[DFT-r2SCAN] La3Mg4Si4 in Immm: unit-cell volume = 517.2 Å³, number of atoms in the cell = 22